DFT results

Sr2Ru3O10 (space group C2/m) by r2SCAN+rVV10 → volume of the unit cell (Z = 2) 390.0 Å³
Sr₃SeTe₂ (space group C2/m) by r2SCAN+SOC → unit-cell volume 423.7 Å³, number of atoms in the cell 12
4H-NbSe₂ (space group P6̄m2) by r2SCAN+rVV10 → unit cell volume 265.8 Å³, number of atoms in the cell 12
PaZrPt4 (space group I4mm) by r²SCAN → unit cell volume 224.6 Å³, number of formula units Z 2, volume per atom 18.72 Å³
MoReSe₄ (space group P2₁/m) by r2SCAN+D3(BJ) → volume of the unit cell 249.2 Å³, number of atoms in the cell 12
double perovskite Sr₂MgTeO₆ (space group I4/m) by r²SCAN → conventional cell volume 248.8 Å³, number of formula units Z 2, volume per atom 12.44 Å³
La₃CdO₄ (space group Pm3̄m) by PBEsol → unit cell volume 130.6 Å³, number of formula units Z 1, volume per atom 16.32 Å³
rock-salt EuO by PBE → volume of the unit cell (8 atoms) 129.4 Å³